Calculated properties

crystal; symmetry; method; result
trigonal ZrPtS2Se2; P3m1; PBE+D3(BJ); volume of the conventional unit cell (6 atoms) 131.2 Å³
trigonal Ca2Au2AsSb; P3m1; PBEsol+D3; "volume of the conventional unit cell 132.2 Å³; number of formula units Z 1"
cubic ordered PtGe0.5Si0.5; Fm-3m; SCAN+rVV10; "volume of the conventional unit cell 231.0 Å³; number of atoms in the cell 16"
CdI2-type MgI2; P-3m1; r2SCAN+rVV10; "volume of the conventional unit cell (3 atoms) 102.8 Å³; volume per atom 34.28 Å³"
monoclinic Zn16Ti7SnO32; C2; r2SCANh; volume of the conventional unit cell (Z = 2) 1211 Å³
hexagonal SrAuAs; P-6m2; GGA-PBEsol; "volume of the conventional unit cell 73.14 Å³; number of formula units Z 1; volume per atom 24.38 Å³"
Ca3AsF3; P21/m; GGA-PBEsol; volume of the conventional unit cell (14 atoms) 294.4 Å³
AlB2-type TaB2; P6/mmm; RPBE; volume of the conventional unit cell (Z = 1) 28.05 Å³